First-principles data

formula, symmetry, method, remark, result
CsBa3Si4, "P21/m, monoclinic", DFT-PBE, -, total spin moment per formula unit 0.00 μB
Tl3NbO4, "P63, hexagonal", DFT (r2SCAN), -, net moment per formula unit 0.00 μB
MgIrRuFeC, "Pmmm, orthorhombic", hybrid DFT (HSE06), not the ground state, magnetic moment 3.57 μB per formula unit
Pt2NiGa, "P4/mmm, tetragonal", LDA (VWN), -, net magnetic moment 0.00 μB/formula unit
Fr3FeF6, "Fm-3m, cubic", r2SCAN+U, -, magnetic moment 0.00 μB/formula unit
Pb2Ti3O8, C2/m, r2SCAN+U, -, total magnetic moment 0.00 μB/formula unit
Sr6Co2Rh3O15, "R32, rhombohedral", DFT (r2SCAN), another spin order may be lower, total magnetic moment per formula unit 2.99 μB
Cu3ScO6, "Cmmm, orthorhombic", DFT (r2SCAN), -, total spin moment per formula unit 0.00 μB